DFT results

Task: estimate the r2SCAN meta-GGA result for Bi5Rh2O12 in C2/m.
Answer: stiffness matrix element C44 44.4 GPa, stiffness matrix element C55 45.9 GPa, stiffness matrix element C66 51.6 GPa, stiffness matrix element C15 14.3 GPa, stiffness matrix element C25 -2.6 GPa and stiffness matrix element C35 -7.4 GPa

Q: What does HSEsol give for Nb2H in C2/m?
A: The volume is 12.4 Å³ per atom.

Task: estimate the r2SCAN+rVV10 with HSE06 band edges result for Pd(111) on Mg2SiO4(100) (olivine structure).
Answer: n-type barrier height 3.96 eV

Q: What does r2SCAN meta-GGA give for ZrTiNb in Pm?
A: The Zr 4d contribution to N(EF) in states per eV per Zr atom is 1.08, the Ti 3d contribution to N(EF) in states per eV per Ti atom is 1.07 and the Nb 4d contribution to N(EF) in states per eV per Nb atom is 0.90.

Q: What does PET-OMAD-S (machine-learned potential) give for In3Ga3PSb5 in Pmm2?
A: The frequency of the lowest Γ-point optical mode (negative values denote imaginary frequencies) is 36.81 cm-1.

Task: estimate the r2SCAN meta-GGA result for MoNiPd4 in P2/m.
Answer: (ρλ)_max (worst transport axis) 21.2 ×10⁻¹⁶ Ω m²

Task: estimate the r2SCAN meta-GGA result for CuAlAsO in P4/nmm.
Answer: mean imaginary part of the interband dielectric function from 800 to 2500 nm 8.3

Q: What does r2SCAN meta-GGA give for the RbCr3O8(0001) surface in P-3?
A: The surface energy is 0.26 J m⁻².

Q: What does r2SCAN meta-GGA give for Ca2Ag2Zn in P4/mbm?
A: The mass density is 4.99 g/cm^3.

Task: estimate the r2SCAN+U result for Na3Ni(AsO4)(CO3) in P21/m.
Answer: largest local spin moment inside an integration sphere 1.70 μ_B

Task: estimate the DFT (PBEsol) result for Ta2MoN3 in P-6m2.
Answer: formation energy -1.02 eV/atom

Q: What does r2SCAN meta-GGA give for Ru2Hf2C3 in C2/m?
A: The average DOS within approximately ±0.2 eV of the Fermi level is 0.495 states/eV per atom.

Q: What does r2SCAN meta-GGA give for the MoZnAl2(110) surface in I-4m2?
A: The surface energy is 2.16 J m⁻².

Task: estimate the PET-MAD-S 1.6+D3(BJ) (machine-learned potential) result for Ga8TeSe7 in P3m1 (-0.75% uniaxial strain along [11-20]) (remark: without LO-TO splitting).
Answer: top zone-centre optical mode 309 cm-1

Q: What does r2SCAN+rVV10 give for amorphous 26.6La2O3·17.3Sc2O3·33.1TiO2·23ZrO2 (remark: a learned potential made the glass)?
A: The harmonic specific heat at 500 K is 0.531 kJ/(kg K) and the harmonic specific heat at 600 K is 0.546 kJ/(kg K).

Q: What does r2SCAN+rVV10 with HSE06 band edges give for Pt(001) on Ga2O3(11−20) (corundum structure)?
A: The n-type barrier height is 1.23 eV.
When Pt on Ga2O3 (β) is measured, the Schottky barrier for electrons is 1.39 eV (single crystal, (100) face, 298 K, I-V thermionic emission).